DFT results

compound & space group & system & functional & longest distance from Ta to its first shell of neighbours [Å] & change in volume [%] \\
\hline
Ta4Nb7 & P-1 & at 12 GPa & r2SCAN & 2.829 & -5.661 \\